First-principles data

Task: estimate the DFT-r2SCAN result for a film of IrZr on a-ZrO₂ (remark: a learned potential made the glass; this method failed a lab check: effective work function on HfO₂).
Answer: effective work function 3.856 eV

Task: estimate the DFT-r2SCAN result for AgSn on amorphous HfO2 (remark: a learned potential made the glass; this method failed a lab check: effective work function on HfO₂).
Answer: effective work function 4.23 eV

Task: estimate the DFT-r2SCAN result for a film of Ir₃Pb on a-HfO₂ (remark: a learned potential made the glass; this method failed a lab check: effective work function on HfO₂).
Answer: effective work function 4.375 eV

Q: What does DFT-r2SCAN give for a film of crystalline Hf₃Lu on a-ZrO₂, with 2 O/nm² at the interface (remark: a learned potential made the glass; this method failed its lab check)?
A: The effective work function is 3.503 eV.

Q: What does DFT-r2SCAN give for Mg3Zn on amorphous ZrO2 (remark: a learned potential made the glass; this method failed a lab check: effective work function on HfO₂)?
A: The effective work function is 3.525 eV.

Q: What does DFT-r2SCAN give for a film of crystalline Ca on a-HfO₂ (remark: a learned potential made the glass; this method failed its lab check)?
A: The effective work function is 3.321 eV.

Q: What does DFT-r2SCAN give for crystalline IrRu on amorphous HfO2 with 2 O/nm² between them (remark: a learned potential made the glass; this method failed its lab check)?
A: The effective work function is 4.923 eV.

Task: estimate the DFT-r2SCAN result for a film of crystalline HfTi on a-HfO₂ (remark: a learned potential made the glass; this method failed its lab check).
Answer: effective work function 3.621 eV

Q: What does DFT-r2SCAN give for AgTi on amorphous SiO2 (remark: a learned potential made the glass)?
A: The effective work function is 3.85 eV, the work function of the parted electrode is 3.83 eV and the unrelaxed work of separation is 0.818 J/m².

Task: estimate the DFT-r2SCAN result for a film of crystalline W₃MoN₄ on a-Al₂O₃, with 4.5 O/nm² at the interface (remark: a learned potential made the glass; this method failed its lab check).
Answer: effective work function 5.052 eV

Task: estimate the DFT-r2SCAN result for Sr3Au on amorphous ZrO2 (remark: a learned potential made the glass; this method failed a lab check: effective work function on HfO₂).
Answer: effective work function 3.49 eV

Q: What does DFT-r2SCAN give for a film of crystalline Zr₃TiN₄ on a-HfSiO₄, with 7 O/nm² at the interface (remark: a learned potential made the glass; this method failed its lab check)?
A: The effective work function is 4.785 eV.